DFT results

A neutral Ta vacancy (site 2 of 3) in HfTa5C6 (P-3m1) (48-atom cell, from the pure elements) was studied in r2SCAN, where its E_f equals 4.06 eV.

A neutral Cu vacancy (V_{Cu}) in Ca2CuZn2P3 (P6_3/mmc) (Cu-rich) was studied in r2SCAN, where its E_f equals 0.30 eV.

Within r2SCAN, a neutral Si vacancy (V_{Si}) in MnP-type PtSi (Si-rich) is found to have an E_f of 0.32 eV.

Neutral W on the Ta site (W_{Ta}) (3-fold site) in Ta2NbWC3 (R3m) (28 atoms per supercell, pure elements as reference) was studied in PET-OMAD-S (machine-learned potential), where its E_f equals 0.80 eV.

Neutral Cu on the Ir site (Cu_{Ir}) (site 2 of 3) in La4Ir3Cu (Pmm2) (32 atoms per supercell, pure elements as reference) was studied in HSE06 (remark: doubtful: it includes the strain energy of another functional's geometry), where its E_f equals 0.74 eV.

A neutral Se vacancy (V_{Se}) (site 5 of 5) in ordered Hf0.5Zr0.5Se1.25Te0.75 (P3m1) (36 atoms per supercell, pure elements as reference) was studied in optB88-vdW (remark: doubtful: it includes the strain energy of another functional's geometry), where its E_f equals 4.02 eV.

Within r2SCAN+rVV10, a neutral Zn vacancy in Th2AgZnSi2 (Pmm2) (Zn-rich) is found to have an E_f of 1.73 eV.

A neutral Zr vacancy in Zr2Ta2WC5 (C2/m) (30-atom cell, from the pure elements) was studied in PBEsol (remark: doubtful: it relaxed to a cell whose proportions differ from the given one's by over 8%), where its E_f equals 5.96 eV.

A neutral H interstitial in Rb3KZn2Ge2 (Pm) (32-atom cell, from the pure elements) was studied in AM05 (remark: doubtful: it includes the strain energy of another functional's geometry), where its E_f equals 0.36 eV.

Neutral Pt on the Pu site (Pt_{Pu}) in C15 PuPt2 (Pt-rich case, periodic cell with 24 atoms) was studied in MS1 (remark: doubtful: it includes the strain energy of another functional's geometry), where its E_f equals -0.57 eV.

Within PET-MAD-S 1.6 (machine-learned potential), neutral Cd on the Zn site (Cd_{Zn}) (site 3 of 5) in CdZn5SeTe5 (Cm) (36 atoms per supercell, pure elements as reference) is found to have an E_f of 0.19 eV.

Within r2SCAN, a neutral Zn-on-Au antisite in IrAu2Zn5 (C2/m) (32-atom cell, from the pure elements) is found to have an E_f of 0.16 eV.